{"formula": "YMg6Ag2", "sg": "P4/mmm", "xc": "r²SCAN", "mean Y Bader volume [Å3]": 19.2, "mean Mg Bader volume [Å3]": 16.5, "mean Ag Bader volume [Å3]": 41.4}